DFT results

DFT-r2SCAN run on In2OTi6(110) surface in #12, top layer TiIn, then 2 Ti finished: workfunction = 4.26 eV
DFT-r2SCAN run on half-Heusler NiSbSc(100) surface, top layer Ni, then ScSb finished: workfunction = 3.45 eV
DFT-PBEsol run on Cs2F5NbORb(100) surface in #107, thickness t = 6.6 Å finished: workfunction = 2.01 eV
DFT (LDA) run on Al3RhRu2(110) surface in #123, thickness t = 8.4 Å finished: workfunction = 5.00 eV
DFT-r2SCAN run on Ti2C (dititanium carbide) in #164, (0001) slab finished: workfunction = 4.72 eV
DFT-r2SCAN run on B6Fe5(001) surface in #65, top layer Fe3B2, then Fe2B4 finished: workfunction = 4.43 eV
DFT-HSE06 run on Au2CoZn5(100) surface in #139, thickness t = 7.9 Å (remark: doubtful) finished: workfunction = 4.24 eV
DFT-r2SCAN run on GeNi3(112) surface in #139, top layer GeNi3, then GeNi3 finished: workfunction = 4.92 eV
DFT-r2SCAN run on Hf5N10Y4(10-2) surface in #12 finished: workfunction = 2.30 eV
r2SCAN+D4 run on Zr (zirconium) in #166, (0001) slab finished: workfunction = 4.31 eV [experimental value: Zr (α, P63/mmc): work function = 4.05 eV]
DFT-HSE06 run on RuCo2Ag in P3m1, (11-20) surface, 6.6 Å film finished: workfunction = 4.17 eV
HSEsol+SOC run on ScZn2Zr(110) surface in #123, thickness t = 9.2 Å finished: workfunction = 3.95 eV
DFT-r2SCAN run on half-Heusler HfIrSb in F-43m, (331) surface, ending in Sb over Ir finished: workfunction = 4.40 eV
DFT-r2SCAN run on AgAu3Ba2Zn4(001) surface in #115, top layer a half layer of Ba, then Zn finished: workfunction = 2.03 eV
DFT-r2SCAN run on B2 CoFe(110) surface in #221, top layer CoFe, then CoFe finished: workfunction = 4.92 eV
DFT-r2SCAN run on Ca3BiO6 in R-3, (11-20) surface, ending in O over Ca finished: workfunction = 5.49 eV